According to DFT-PBEsol, Pb$_{3}$SSe$_{2}$ (#164) has a G$_{H}$ of 31.09 GPa, a Hill Young's modulus E$_{H}$ of 78.67 GPa, a second-order elastic constant C$_{11}$ of 95.40 GPa, a second-order elastic constant C$_{12}$ of 28.58 GPa and a second-order elastic constant C$_{13}$ of 43.64 GPa.
According to DFT-PBEsol, SrPb$_{5}$Te$_{6}$ (#162) has a G$_{H}$ of 19.64 GPa, a Hill Young's modulus E$_{H}$ of 50.89 GPa, a max. Γ phonon freq. (computed cell) of 128.4 cm⁻¹, an enthalpy of mixing ΔH$_{mix}$ from the P63/mmc end members SrTe and PbTe of 2.351 meV/atom, a ν (Hill average) of 0.295 and a longitudinal wave velocity of the polycrystalline aggregate of 2.978 km s⁻¹.
At the EAM (force field) level, Fe$_{7}$Pd (#139) shows a G$_{H}$ of 75.23 GPa, a Hill Young's modulus E$_{H}$ of 197.7 GPa, a second-order elastic constant C$_{11}$ of 304.7 GPa, a second-order elastic constant C$_{12}$ of 80.73 GPa, a second-order elastic constant C$_{13}$ of 148.3 GPa and a second-order elastic constant C$_{33}$ of 226.5 GPa.
At the DFT-r2SCAN level, FrHO (#36) shows a G$_{H}$ of 10.19 GPa, a Hill Young's modulus E$_{H}$ of 26.14 GPa, a ν (Hill average) of 0.282, a longitudinal wave velocity of the polycrystalline aggregate of 2.247 km s⁻¹, a speed of sound (shear waves, polycrystal) of 1.238 km s⁻¹ and a Debye characteristic temperature from elastic data of 151.4 K.
According to DFT-PBEsol, HfRh$_{3}$B (#221) (on the lattice of LaRh3B) has a G$_{H}$ of 77.02 GPa, a Hill Young's modulus E$_{H}$ of 196.5 GPa, a second-order elastic constant C$_{11}$ of 283.4 GPa, a second-order elastic constant C$_{12}$ of 77.32 GPa, a second-order elastic constant C$_{44}$ of 63.29 GPa and a ν (Hill average) of 0.276.
At the DFT-r2SCAN level, RaAs2O6 (P-31m) shows a G$_{H}$ of 57.49 GPa, a Hill Young's modulus E$_{H}$ of 148.4 GPa, a second-order elastic constant C$_{11}$ of 254.8 GPa, a second-order elastic constant C$_{12}$ of 95.90 GPa and a second-order elastic constant C$_{13}$ of 56.19 GPa.
According to PET-OMat-S (machine-learned potential), CuZrGe (#139) has a G$_{H}$ of 71.03 GPa, a Hill Young's modulus E$_{H}$ of 179.5 GPa, a second-order elastic constant C$_{11}$ of 201.7 GPa, a second-order elastic constant C$_{12}$ of 105.0 GPa, a second-order elastic constant C$_{13}$ of 70.80 GPa and a second-order elastic constant C$_{33}$ of 240.3 GPa.
According to PET-OMat-S (machine-learned potential), Rb$_{2}$Mg$_{2}$AsBi (#99) has a G$_{H}$ of 12.67 GPa, a Hill Young's modulus E$_{H}$ of 31.10 GPa, a second-order elastic constant C$_{11}$ of 45.82 GPa, a second-order elastic constant C$_{12}$ of 8.34 GPa, a second-order elastic constant C$_{13}$ of 10.88 GPa and a second-order elastic constant C$_{33}$ of 24.70 GPa.
At the PET-OMat-S (machine-learned potential) level, RbMnCl$_{3}$ (#127) (remark: not the ground state) shows a G$_{H}$ of 15.79 GPa, a Hill Young's modulus E$_{H}$ of 40.76 GPa, a second-order elastic constant C$_{11}$ of 52.71 GPa, a second-order elastic constant C$_{12}$ of 20.42 GPa, a second-order elastic constant C$_{13}$ of 23.21 GPa and a second-order elastic constant C$_{33}$ of 53.33 GPa.
At the DFT-PBEsol level, Ca$_{2}$AuAs (#225) shows a G$_{H}$ of 34.85 GPa, a Hill Young's modulus E$_{H}$ of 87.01 GPa, a second-order elastic constant C$_{11}$ of 123.8 GPa, a second-order elastic constant C$_{12}$ of 24.52 GPa and a second-order elastic constant C$_{44}$ of 27.42 GPa.
At the PET-OMat-S (machine-learned potential) level, V6RhGa (Pm-3) shows a G$_{H}$ of 80.18 GPa, a Hill Young's modulus E$_{H}$ of 210.2 GPa, a second-order elastic constant C$_{11}$ of 337.2 GPa, a second-order elastic constant C$_{12}$ of 108.9 GPa, a second-order elastic constant C$_{44}$ of 63.10 GPa and a ν (Hill average) of 0.311.
At the PET-OMat-S (machine-learned potential) level, Sc$_{2}$ZrGa (#47) shows a G$_{H}$ of 29.02 GPa, a Hill Young's modulus E$_{H}$ of 76.04 GPa, a ν (Hill average) of 0.310, a longitudinal wave velocity of the polycrystalline aggregate of 4.630 km s⁻¹, a speed of sound (shear waves, polycrystal) of 2.429 km s⁻¹ and a Debye characteristic temperature from elastic data of 292.4 K.
At the PET-OMat-S+D3(BJ) (machine-learned potential) level, Y$_{3}$H$_{3}$I$_{2}$ClBr$_{3}$ (#8) shows a G$_{H}$ of 19.92 GPa, a Hill Young's modulus E$_{H}$ of 48.59 GPa and a ν (Hill average) of 0.219.
At the PET-OMat-S (machine-learned potential) level, Hg$_{4}$P$_{6}$N$_{12}$O (#217) shows a G$_{H}$ of 62.22 GPa, a Hill Young's modulus E$_{H}$ of 163.8 GPa, a second-order elastic constant C$_{11}$ of 218.4 GPa, a second-order elastic constant C$_{12}$ of 113.7 GPa, a second-order elastic constant C$_{44}$ of 69.85 GPa and a ν (Hill average) of 0.316.
At the MACE-MPA-0 (machine-learned potential) level, HfZrTa$_{4}$Al$_{2}$C$_{8}$ (#1) shows a G$_{H}$ of 160.5 GPa, a Hill Young's modulus E$_{H}$ of 405.5 GPa, a max. Γ phonon freq. (computed cell) of 714.0 cm⁻¹, an enthalpy of mixing ΔH$_{mix}$ from the P1 end members HfTa$_{2}$AlC$_{4}$ and ZrTa$_{2}$AlC$_{4}$ of 2.251 meV/atom, a ν (Hill average) of 0.263 and a longitudinal wave velocity of the polycrystalline aggregate of 6.913 km s⁻¹.
According to PET-OMAD-S (machine-learned potential), Zr$_{6}$SiSb$_{2}$ (#189) has a G$_{H}$ of 50.53 GPa, a Hill Young's modulus E$_{H}$ of 131.2 GPa, a second-order elastic constant C$_{11}$ of 174.9 GPa, a second-order elastic constant C$_{12}$ of 76.66 GPa, a second-order elastic constant C$_{13}$ of 84.51 GPa and a second-order elastic constant C$_{33}$ of 138.1 GPa.